DFT results

crystal, symmetry, method, result
Ba3SrSc2Nb2O11, P4/mmm, r²SCAN, unit cell volume 270.9 Å³; number of atoms in the cell 19
FeMnMo₂V₄, "Pmm2, #25", r2SCAN+rVV10, unit cell volume 103.1 Å³; number of atoms in the cell 8
ordered Hf₀.₇₅Zr₀.₂₅N, "Cmmm, #65", r2SCAN+D3(BJ)-ATM, unit cell volume 186.3 Å³; number of atoms in the cell 16; volume per atom 11.64 Å³
half-Heusler BiNiY, -, GGA-PBE, unit cell volume (Z = 4) 272.5 Å³
AlGa₃P₄, "P-43m, #215", r²SCAN, unit cell volume 162.7 Å³; number of formula units Z 1; volume per atom 20.34 Å³
antifluorite Mg₂Si, -, GGA-PBEsol, unit cell volume 252.5 Å³; number of formula units Z 4; volume per atom 21.04 Å³
CeO₈Zr₃, "Amm2, #38", GGA-PBEsol, unit cell volume (Z = 2) 277.5 Å³
InGa3Te2Se2, P3m1, PBE+D3(BJ), unit cell volume 225.3 Å³; number of formula units Z 1
Ca6CTeCl6, P4/mmm, GGA-PBEsol, unit cell volume 359.0 Å³; number of formula units Z 1
B₃Ga₂MgTi, "P-3m1, #164", r²SCAN, unit cell volume (14 atoms) 168.3 Å³
CaSiSr, "Pnma, #62", GGA-PBE, unit cell volume 365.3 Å³; number of atoms in the cell 12
CuGa₄La₂Pd₃, "P-4m2, #115", r²SCAN, unit cell volume 193.7 Å³; number of formula units Z 1